When SrScGa2Al2 (space group P-3m1, No. 164) is calculated with r2SCAN meta-GGA, the ΔE_hull is 101 meV/atom, the E_coh per atom is 3.58 eV/atom, the DOS at the Fermi level is 0.52 per eV per atom, the bare electronic specific heat coefficient γ is 7.32 mJ/(mol K²) and the mass density is 4.14 g cm⁻³.

When Y4Rh (space group I41/amd) is calculated with r2SCAN meta-GGA, the ΔE_hull is 39 meV/atom, the E_coh per atom is 4.76 eV/atom, the DOS at the Fermi level is 0.92 per eV per atom, the bare electronic specific heat coefficient γ is 10.85 mJ/(mol K²) and the mass density is 5.08 g cm⁻³.